Computed values

Formula & Symmetry & Theory & Result \\
\hline
GeSiC$_2$ & P$\bar{6}$m2 & LDA & volume of the unit cell 57.63 Å³; number of formula units Z 1 \\
C6H4KN3O3S & P212121 & r2SCAN+rVV10 & volume of the unit cell (72 atoms) 804.2 Å³ \\
IrBa & Pnma & OFR2 & volume of the unit cell 237.5 Å³; number of atoms in the cell 8 \\
CuSi$_2$ & P4/mmm & OFR2 & volume of the unit cell (3 atoms) 41.66 Å³ \\
Pd$_2$Nb & C2/m & HSE06 & volume of the unit cell (Z = 2) 92.63 Å³ \\
β-silver gallium oxide & - & PBE & volume of the unit cell (Z = 4) 227.4 Å³ \\
zinc-blende cadmium selenide & F$\bar{4}$3m & optB88-vdW & volume of the unit cell 239.9 Å³; number of formula units Z 4 \\
SrGa2Si2 & P-3m1 & PBEsol & volume of the unit cell (5 atoms) 110.9 Å³ \\
Ni20As17Te8 & P-3m1 & r2SCAN & volume of the unit cell (Z = 1) 774.5 Å³ \\
CoIrBaB$_2$ & I$\bar{4}$m2 & r2SCAN & volume of the unit cell (10 atoms) 164.7 Å³; volume per atom 16.46 Å³ \\
InNiSb & F$\bar{4}$3m & r2SCAN & volume of the unit cell 240.8 Å³; number of atoms in the cell 12 \\
β-strontium disilicide & - & PET-OMat-S (machine-learned potential) & volume of the unit cell 276.5 Å³; number of formula units Z 4 \\